YTeO₃Cl (Pnma)
functional: r²SCAN
Cl 3p orbital occupancy per atom: 5.6
band center ε_3p − E_VBM of occupied Cl states: -1.28 eV
O 2p orbital occupancy per atom: 5.0
band center ε_2p − E_VBM of occupied O states: -2.06 eV